Calculated properties

huanzalaite (magnesium tungstate) | r²SCAN0 | highest phonon frequency as q → 0 including the nonanalytic term 968 1/cm
perovskite KCoF3 (space group Pm-3m) | PBE+U | highest phonon frequency as q → 0 including the nonanalytic term 474 1/cm
zinc-blende cadmium telluride (space group #216) | r²SCANh | highest phonon frequency as q → 0 including the nonanalytic term 164 1/cm | longitudinal-optical (LO) phonon frequency at the Brillouin zone center 164 1/cm; vs measured: zone-centre LO phonon = 21.1 meV (bulk)
holmium phosphate (space group #141) | r²SCAN+D3 | highest phonon frequency as q → 0 including the nonanalytic term 1195 1/cm
gamma-copper(I) bromide (space group #216) | r²SCAN+rVV10 | highest phonon frequency as q → 0 including the nonanalytic term 165 1/cm | longitudinal-optical (LO) phonon frequency at the Brillouin zone center 165 1/cm; vs measured: zone-centre LO phonon = 164 cm⁻¹ (from phonon structure interval of free-exciton excitation spectrum, low temperature, luminescence excitation spectrum)
strontium bismuth niobate (space group #36) | RPBE | highest phonon frequency as q → 0 including the nonanalytic term 827 1/cm